Calculated properties

Hf2C (P-3m1) by r2SCAN -> ΔH_f -0.73 eV atom⁻¹
CuLuP2 (P4/nmm) by r2SCAN -> ΔH_f -0.94 eV atom⁻¹
Ir5La2Si4 (Fmmm) by r2SCAN -> reflectance at a wavelength of 450 nm 42 %, reflectance at a wavelength of 550 nm 48 %, reflectance at a wavelength of 633 nm 51 %, reflectance at a wavelength of 650 nm 53 %
Pt4Fe5 (I4/mmm) by r2SCAN -> mean atomic volume 13.8 Å³ per atom
amorphous As32Ge18Se50 by r2SCAN+D3 (remark: a learned potential made the glass) -> calculated gap without tail states 1.600 eV
C18H20CuN2O4 (P-1) by r2SCAN+rVV10 -> pressure derivative of the band gap -39.8 meV/GPa, calculated hydrostatic deformation potential of the gap (dE_g/dlnV) 0.50 eV, calculated hydrostatic deformation potential of the lowest direct gap (dE/d ln V) 0.45 eV, bulk modulus of elasticity 12.7 GPa
Ga2Ir2YMg (P-3m1), (0001) plane strained biaxially by +2% by SCAN+rVV10 -> mean atomic volume 17.6 Å³ per atom
(20-1)-oriented TcZr8 surface (C2/m) by r2SCAN -> γ_surf 1.68 J/m²
Ba3AgAu2 (Cmmm) by r2SCAN -> lightness (L*) 64, a* coordinate in CIELAB color space 1, b* value -10, CIELAB chroma C* 10
Ca3SbN (Pm-3m), for T = 600 K by r2SCAN -> κ_ph 3.1 W m⁻¹ K⁻¹, lattice thermal conductivity κ_pure of isotopically pure material 3.2 W m⁻¹ K⁻¹, phonon thermal conductivity for a grain size of 100 nm 2.6 W m⁻¹ K⁻¹, lattice component of thermal diffusivity 1.8 mm²/s, constant-volume volumetric heat capacity ρc_v 1.77 MJ/(m³ K), anharmonic phonon line width in % of frequency (heat-capacity-weighted average) 4.1
Al2SiTe (I-42d), Vac_Si center by r2SCAN+rVV10 with HSE06 band edges (remark: further charges may be stable) -> ZPL position for hole capture by a center of charge -1 1.13 eV, E_rel (h⁺ capture at q = -1) 0.43 eV, average phonon energy ⟨ħω⟩ for hole trapping at a defect of charge -1 19 meV, lower limit on the Huang–Rhys factor for hole capture by a center of charge -1 22.4, classical NMP hole-capture barrier (initial charge state -1) 0.29 eV, luminescence band maximum for radiative capture of a hole by the defect with charge -1 0.70 eV
NbLa2O5 (Pnma) by HSE06 -> maximum absolute site-projected moment within Nb spheres 0.31 Bohr magnetons
BaCaCo2Fe2O7 (P1) by r2SCAN+U -> 11 component of the elastic stiffness tensor in Voigt notation 158 GPa, 12 component of the elastic stiffness tensor in Voigt notation 88.8 GPa, 13 component of the elastic stiffness tensor in Voigt notation 70.8 GPa, 22 component of the elastic stiffness tensor in Voigt notation 164 GPa, 23 component of the elastic stiffness tensor in Voigt notation 70.3 GPa, 33 component of the elastic stiffness tensor in Voigt notation 141 GPa
layered perovskite TiYNaO4 (Pbcm) by r2SCAN (remark: has imaginary modes) -> minimum phonon frequency (negative if imaginary) -103 cm-1, phonon cutoff frequency 916 cm-1, highest zone-center longitudinal optical phonon frequency 916 cm-1
W3Mn (Pm-3n) by r2SCAN -> Drude plasma frequency 2.22 eV, rms band velocity at the Fermi level 2.12 ×10⁵ m/s, product of resistivity and mean free path 24.7 ×10⁻¹⁶ Ω m²
tetragonal MgF2(101) covered by hexagonal InGaO3(0001) by r2SCAN+rVV10 with HSE06 band edges -> VBM of InGaO3 relative to MgF2 2.46 eV, CBM of InGaO3 relative to MgF2 -3.87 eV
InZr3F15 (R-3c) by r2SCAN (remark: without LO-TO splitting) -> highest-frequency Γ mode without LO–TO splitting 635 cm-1
AlLaO3 (P63/mmc) by r2SCAN+D3(BJ) (remark: without LO-TO splitting) -> highest-frequency Γ mode without LO–TO splitting 923 cm-1
TaNb4W3 (Pmna) by r2SCAN -> density of electronic states at ε_F 0.91 per eV per atom
LiPdIn2 (Fm-3m) by r2SCAN -> mean atomic volume 17.6 Å³ per atom
C12H8N2O4S (C2/c) by r2SCAN+rVV10 -> average Bader volume of C 10.4 Å^3, average Bader volume of H 5.9 Å^3, average Bader volume of O 15.5 Å^3, average Bader volume of N 7.1 Å^3, average Bader volume of S 25.0 Å^3
RuAgF5 (C2/c) by r2SCAN -> 46 component of the elastic stiffness tensor in Voigt notation 1.5 GPa
BiAlPt2Zr2 (I-42d), for T = 600 K by r2SCAN -> κ_L along a in a single 100 nm grain 2.9 W m⁻¹ K⁻¹, phonon thermal conductivity in the b direction inside one 100 nm grain 2.9 W m⁻¹ K⁻¹, c-axis κ_ph within one 100 nm crystallite 2.6 W m⁻¹ K⁻¹
Mo0.59Ta0.41 amorphous alloy by r2SCAN (remark: a learned potential made the glass; this method failed its lab check) -> thermal conductivity κ at 100 K 2.59 W m⁻¹ K⁻¹, thermal conductivity κ at 150 K 3.70 W m⁻¹ K⁻¹, thermal conductivity κ at 200 K 4.77 W m⁻¹ K⁻¹, thermal conductivity κ at 250 K 5.83 W m⁻¹ K⁻¹, thermal conductivity κ at 400 K 8.99 W m⁻¹ K⁻¹, thermal conductivity κ at 500 K 11.1 W m⁻¹ K⁻¹